First-principles data

TiVN2 (titanium vanadium nitride) in P4/mmm, no. 123 / PBEsol / conventional cell volume 35.52 Å³ / number of atoms in the cell 4
Ca2MgTe2S in Immm, no. 71 / HSE06 / conventional cell volume (12 atoms) 331.6 Å³
LiCu4PSb2 in P4/mmm / PET-MAD-S 1.6 (machine-learned potential) / conventional cell volume (8 atoms) 164.7 Å³
Ca4GaP (calcium gallium phosphide) in P4/mmm, no. 123 / r2SCAN / conventional cell volume (Z = 1) 178.6 Å³
Ag2PtCu4Al3 intermetallic in P3m1, no. 156 / MACE-MPA-0 (machine-learned potential) / conventional cell volume (Z = 1) 162.7 Å³
In3AlAs4 in I-42m / LDA / conventional cell volume 414.2 Å³ / number of atoms in the cell 16
AuCu3-type YPd3 / LDA / conventional cell volume 64.74 Å³ / number of atoms in the cell 4 / volume per atom 16.19 Å³
bcc Mo / PBE / conventional cell volume (2 atoms) 31.60 Å³
RuPt intermetallic in Pmmn, no. 59 / HISS / conventional cell volume 55.92 Å³ / number of formula units Z 2
AlF3 (aluminum fluoride) in Pm-3m, no. 221 / r2SCAN / conventional cell volume 46.49 Å³ / number of formula units Z 1
PbSrZr2O6 (lead strontium zirconium oxide) in Cmmm, no. 65 / MACE-MPA-0 (machine-learned potential) / conventional cell volume 290.9 Å³ / number of atoms in the cell 20
BAl6Sb3As4 in C2/m / PET-MAD-S 1.6 (machine-learned potential) / conventional cell volume (Z = 2) 553.4 Å³
Ge2Si3O10 in C2, no. 5 / MACE-MPA-0 (machine-learned potential) / conventional cell volume (30 atoms) 692.5 Å³ / volume per atom 23.08 Å³
Pd3Si (palladium silicide) in Pm-3m, no. 221 / SCAN / conventional cell volume (Z = 1) 55.81 Å³
CsGaSe2 (cesium gallium selenide) in C2/c, no. 15 / LDA / conventional cell volume 504.7 Å³ / number of atoms in the cell 16 / volume per atom 31.54 Å³
GaSBr in Amm2, no. 38 / HSE06+D3 / conventional cell volume (Z = 2) 183.2 Å³
CuHg(SeO3)2 in P2_1/c, no. 14 / vdW-DF3-opt2 / conventional cell volume 587.2 Å³ / number of formula units Z 4 / volume per atom 14.68 Å³
MnPtNi6 in Fm-3m / PBEsol / conventional cell volume 361.8 Å³ / number of atoms in the cell 32
Y3RhAg2Ga3 intermetallic in P-62m, no. 189 / MACE-MPA-0 (machine-learned potential) / conventional cell volume 188.7 Å³ / number of formula units Z 1
Rb2LuMnO4 (rubidium lutetium manganese oxide) in P-1, no. 2 / r²SCAN+U+rVV10 / conventional cell volume (Z = 1) 119.4 Å³
CsCu3O2 (cesium copper oxide) in P-3m1, no. 164 / PBEsol / conventional cell volume (6 atoms) 122.8 Å³
Pd6BiSb (palladium bismuth antimonide) in P4/mmm, no. 123 / r2SCAN / conventional cell volume (8 atoms) 134.3 Å³ / volume per atom 16.79 Å³
ZnPd2AuO6 (zinc palladium gold oxide) in Cmmm, no. 65 / r2SCAN / conventional cell volume 228.4 Å³ / number of formula units Z 2 / volume per atom 11.42 Å³
LiYSSe in R3m, no. 160 / MACE-MPA-0 (machine-learned potential) / conventional cell volume (hexagonal axes) 262.8 Å³ / number of atoms in the cell 12